DFT results

compound & space group & method & result \\
\hline
AgMn$_5$Cl$_{12}$ & #12 & r2SCAN+U+rVV10 shifted to the HSE06 gap & zero-frequency electronic refractive index 2.24; ion-clamped dielectric constant 5.04; real refractive index (589 nm) 1.97; long-wavelength birefringence 0.594; birefringence (λ = 589 nm) 0.120; optical absorption edge at 1 μm⁻¹ (direct transitions only) 1.01 eV \\
C$_{14}$H$_{14}$N$_4$O$_7$ & #4 & r2SCAN+rVV10 shifted to the HSE06 gap & zero-frequency electronic refractive index 1.80; ion-clamped dielectric constant 3.23; real refractive index (589 nm) 1.93; long-wavelength birefringence 0.441; birefringence (λ = 589 nm) 0.660; optical absorption edge at 1 μm⁻¹ (direct transitions only) 2.62 eV \\
Ra$_3$ZnNb$_2$O$_9$ & #164 & r2SCAN shifted to the HSE06 gap & zero-frequency electronic refractive index 2.15; ion-clamped dielectric constant 4.63; real refractive index (589 nm) 2.21; long-wavelength birefringence 0.020; birefringence (λ = 589 nm) 0.022; Abbe number 28 \\
Tl$_3$Ca$_2$SbO$_6$ & #12 & r2SCAN shifted to the HSE06 gap & zero-frequency electronic refractive index 2.46; ion-clamped dielectric constant 6.07; real refractive index (589 nm) 2.76; long-wavelength birefringence 0.089; birefringence (λ = 589 nm) 0.172; optical absorption edge at 1 μm⁻¹ (direct transitions only) 2.53 eV \\